| Formula | Symmetry | Case | Functional | Remark | Result |
|---|---|---|---|---|---|
| R$\bar{3}$ Ba$_{2}$BiSbO$_{6}$(10$\bar{1}$4) contacted by Pm$\bar{3}$m Ba$_{3}$SnO(110) | - | - | r2SCAN+rVV10 with HSE06 band edges | this method failed a lab check: a barrier's change between two metals on one substrate | hole barrier 2.38 eV |
| WMoSeS$_{3}$ | P3m1, trigonal | at 300 K | r2SCAN+rVV10 | - | lattice thermal conductivity (a) 110 W/(m K); lattice thermal conductivity (b) 110 W/(m K); lattice thermal conductivity (c) 1.4 W/(m K) |